First-principles data

r2SCAN+rVV10 run on Cs2MgGeTe4 [I-42m] finished: centre of gravity of the occupied Te 5s states with respect to the top of the valence band = -10.04 eV, 5p-projected electron count per Te site in the occupied bands = 4.8, centre of gravity of the occupied Te 5p states with respect to the top of the valence band = -1.36 eV
HSE06 run on 4H-SiC [P63mc], B on Si's site next to S on C's site finished: transition level ε(+/0) measured from the VBM = 3.06 eV, transition level ε(+/0) measured down from the CBM = 0.08 eV
r²SCAN run on Ho2MgGeO6 [P21/c, no. 14] finished: D_calc = 8.04 g/cm³, energy relative to the most stable decomposition products = -7 meV atom⁻¹
r2SCAN+U run on MgMnFeO4 [P4122, no. 91] finished: effective density of states for holes at room temperature = 6.4e+20 cm⁻³, ΔE to next VB (same spin) = 0.00 eV, absolute energy difference between the majority- and minority-spin VBMs = 1.07 eV
r²SCAN run on monoclinic ErNbO4 finished: maximum phonon wavenumber = 846 cm-1, highest LO phonon frequency at Γ = 846 cm-1, arithmetic mean of the phonon frequencies = 366 cm-1, equivalent Debye temperature for the first phonon frequency moment = 702 K, widest gap in the phonon density of states = 30 cm-1, zero-point energy correction = 68.0 meV atom⁻¹
HSE06 run on Bi6MgO8(SO4)2(001) [C2, no. 5], half a layer of O termination above O, from the bulk band edges finished: conduction band minimum below the vacuum level = 3.31 eV
r²SCAN run on Tm3Cu4Sn4 [C2/m, no. 12] finished: average interband dielectric loss factor ε″ over the 800–2500 nm band = 21
r2SCAN shifted to the HSE06 gap run on AgBi3S5 [C2/m] finished: calculated onset energy in excess of the band gap E_g = 0.57 eV, direct absorption onset at α = 10 μm⁻¹ = 2.17 eV, absorption coefficient at 589 nm from direct transitions = 8.3 per μm, ideal solar cell efficiency η (thickness L = 0.5 μm, direct absorption) = 22.6 %
PBEsol run on Sc2IrO6(001) [P42/mnm, no. 136], 14.0 Å thick layer finished: E_surf = 1.46 J m⁻²
r²SCAN run on ScRe2O6 [P21/c, no. 14] finished: 44 component of the elastic stiffness tensor in Voigt notation = 224 GPa, 55 component of the elastic stiffness tensor in Voigt notation = 118 GPa, 66 component of the elastic stiffness tensor in Voigt notation = 163 GPa, 15 component of the elastic stiffness tensor in Voigt notation = 46.4 GPa, 25 component of the elastic stiffness tensor in Voigt notation = -36.2 GPa, 35 component of the elastic stiffness tensor in Voigt notation = 25.9 GPa
r²SCAN run on PrCuPb [P63/mmc, no. 194] finished: L* value = 72, CIELAB red-green coordinate a* = 2, CIELAB yellow-blue coordinate b* = 6
r²SCAN run on Ti2CoPd [P4/mmm, no. 123] finished: shear modulus of elasticity = 51.2 GPa, Young's modulus of elasticity = 139 GPa, Poisson's ratio = 0.35, D_calc = 7.44 g/cm³, K = 159 GPa, universal elastic anisotropy index = 0.54
r²SCAN run on Ni2CoGe [I4/mmm, no. 139] finished: average volume per atom = 11.2 Å³/atom
r²SCAN run on ZrNiIrIn [F-43m, no. 216] finished: bulk-to-shear modulus ratio = 3.18, longitudinal speed of sound = 4.70 km s⁻¹, shear sound velocity = 2.21 km s⁻¹, v_m = 2.49 km s⁻¹, Debye temperature = 291 K, minimum lattice contribution to the thermal conductivity = 0.78 W/(m·K)
r²SCAN run on Ba2AcNpO6 [P21/c] finished: nearest-neighbour bond length d(Np–O) = 2.14 angstrom, nearest-neighbour bond length d(Ac–O) = 2.49 angstrom, nearest-neighbour bond length d(Ba–O) = 2.65 angstrom
r²SCAN run on a-AlBO3 deposited on 4H-SiC (remark: a learned potential made the glass) finished: density of the insulating layer = 2.265 g/cm³, relative permittivity of the insulating film at optical frequencies = 2.307
r²SCAN run on MgPd6Sn [P4/mmm] finished: average volume per atom = 15.6 Å³/atom
anisotropic Eliashberg theory in r2SCAN run on AlZr3N2 [P63/mmc, no. 194] finished: anisotropic Eliashberg T_c (r2SCAN, with any spin-orbit correction) = 1.4 K
r²SCAN run on HoCr6Ge6 [Amm2] finished: nearest-neighbour Ge–Ge distance = 2.54 angstrom, nearest-neighbour Cr–Cr distance = 2.55 angstrom, nearest-neighbour bond length d(Cr–Ge) = 2.56 angstrom, nearest-neighbour bond length d(Ho–Ge) = 2.87 angstrom
r²SCAN run on La2Ni3Al5 [Cmc21, no. 36] finished: 3p-projected electron count per Al site in the occupied bands = 2.1, occupied Al 3p band center relative to the Fermi level = -2.91 eV
HSE06 run on Rb3La2CeO6 [C2/m, no. 12] finished: largest absolute integrated magnetization in any Ce atomic sphere = 0.94 μB
r2SCAN+U run on Co2Ge3SbO12 [Cmm2, no. 35] finished: average volume per atom = 9.5 Å³/atom
r2SCAN+rVV10 run on BaSc2Bi2S [P4/mmm, no. 123] finished: imaginary dielectric function ε_2 (interband only) at 3 eV = 13, imaginary dielectric function ε_2 (interband only) at 5 eV = 6.1
PBEsol run on CaTi2O5 [C2, no. 5] finished: directional harmonic mean hole mass ⟨1/m_h*⟩⁻¹ = 4.827 m_0
r2SCAN+rVV10 run on interface between Zn(0001) and Sr-ended SrHfO3(101) (remark: this method failed a lab check: a work of adhesion's change between two substrates) finished: ideal work of separation = 0.940 J m⁻², work of adhesion (capped at twice the metal surface energy) = 0.939 J m⁻², equilibrium wetting angle θ_eq = 51.2 °
r2SCAN+U+rVV10 run on VF4 [Pnnm, no. 58] finished: magnetization M = 0.00 Bohr magnetons per atom
r²SCAN run on Ba8InSn2 [Immm, no. 71], 119Sn Mössbauer spectrum finished: quadrupole splitting ΔE_Q of Sn = -0.69 mm/s, Sn-site V_zz = 7.95 ×10²¹ V/m², electric field gradient asymmetry η at the tin nucleus = 0.51
HSE06 run on TlSnSe3 [P-1, no. 2] finished: calculated smallest valence-to-conduction band separation at the same k-point = 1.60 eV
r²SCAN run on Co6Al5Si [Cmmm, no. 65] finished: nearest-neighbour bond length d(Co–Si) = 2.39 angstrom, nearest-neighbour bond length d(Co–Al) = 2.42 angstrom
r²SCAN run on Nb3Rh2Au [P4/mmm, no. 123] finished: nearest-neighbour bond length d(Nb–Rh) = 2.76 angstrom, nearest-neighbour Au–Au distance = 2.84 angstrom
PET-OMat-S (machine-learned potential) run on Mn4Rh4Co3IrSi4 [P-43m] finished: isotropic aggregate V_S = 2.862 km s⁻¹, Θ_D (elastic) = 410.2 K
SCAN+rVV10 run on AgIn3As2Te2 [P-4m2, no. 115] finished: average volume per atom = 30.4 Å³/atom